Ba2FeSe in P21/m, monoclinic
functional: DFT (PBEsol)
volume per atom: 34.1 Å³ per atom

Mg12InSn3 in P4/mmm, tetragonal
functional: r2SCAN meta-GGA
g(EF): 0.38 per eV per atom

wurtz-stannite Ag2CdGeS4, Sr on the Ag site (Sr_{Ag}), in the growth that favours it most
functional: r2SCAN with HSE06 band edges
remark: further charges may be stable
defect formation energy at mid-gap: 1.13 eV

HfPdAs in I4/mmm, tetragonal
functional: r2SCAN meta-GGA
CIELAB lightness L*: 76
CIELAB a* (+ red, − green): -4
b* value: 1
C* value in CIELAB color space: 4

Cd5SSe4 in R3m, rhombohedral
functional: r2SCAN meta-GGA
remark: doubtful
⟨ε∞⟩: 6.363
zero-frequency electronic refractive index (directional average): 2.522

KTlBe2Cl6 in C2/c, monoclinic
functional: r2SCAN+rVV10
mean Bader basin volume V_Bader of K: 21.2 Å³
mean Bader basin volume V_Bader of Tl: 31.5 Å³
mean Bader basin volume V_Bader of Be: 2.0 Å³
mean Bader basin volume V_Bader of Cl: 34.8 Å³

BaMgAlSn2 in I-4m2, tetragonal
functional: r2SCAN meta-GGA
shear modulus G: 17.5 GPa
modulus of elasticity: 46.1 GPa
lateral contraction ratio ν: 0.32
ρ: 4.97 g cm⁻³
bulk modulus: 41.9 GPa
elastic anisotropy (universal index): 0.39

CaBe2P2 in P-3m1
functional: r2SCAN meta-GGA
highest infrared-active longitudinal optical mode frequency: 569 cm-1

NdOs2 in P63/mmc
functional: r2SCAN meta-GGA
first-neighbor distance r(Os–Os): 2.62 Å
nearest-neighbour bond length d(Nd–Os): 3.13 Å

Hg2GeO4 in Fddd, orthorhombic, vanadium on the Ge site, in equilibrium with the phases into which the crystal would decompose
functional: r2SCAN+rVV10 with HSE06 band edges
defect formation energy of the +1 charge state for EF at the valence band edge: -1.79 eV

PdAu6Al2 in C2/m, monoclinic
functional: r2SCAN meta-GGA
g(EF): 0.30 per eV per atom

Cu4Zr7S16 in R3m, rhombohedral, S monovacancy (V_{S}), site 9b at 0.17 0.83 0.02, in the growth that favours it most
functional: r2SCAN with HSE06 band edges
remark: further charges may be stable
defect formation energy of the +2 charge state for EF at the valence band edge: -0.36 eV
defect formation energy of the +1 charge state for EF at the valence band edge: 0.70 eV
defect formation energy of the 0 charge state for EF at the valence band edge: 1.78 eV

Cm(HF)(BF4)2F in P21/m, monoclinic
functional: r2SCAN meta-GGA
electron effective mass mn* (density of states): 46 mₑ
effective density of states at the conduction band edge at 300 K: 7.8e+21 per cm³
splitting between the lowest CB and the next like-spin CB: 0.01 eV
mdh*: 42 mₑ
300 K effective density of valence-band states NV: 6.9e+21 per cm³
spacing between the uppermost valence band and the next one of like spin: 0.02 eV

RhPS in Pca21, orthorhombic
functional: r2SCAN meta-GGA
n(Rh 4d) per atom summed over filled states: 8.1
band center ε_4d − E_VBM of occupied Rh states: -2.62 eV
n(P 3p) per atom summed over filled states: 3.2
band center ε_3p − E_VBM of occupied P states: -3.75 eV
n(S 3p) per atom summed over filled states: 4.4
band center ε_3p − E_VBM of occupied S states: -3.99 eV

Mg6PbO8 in Fm-3m
functional: MACE-MPA-0 (machine-learned potential)
softest optical mode frequency at q = 0 (negative if unstable): 135.2 cm-1

SrMg2As2O8 in P-3, trigonal
functional: DSH
calculated smallest direct gap: 8.183 eV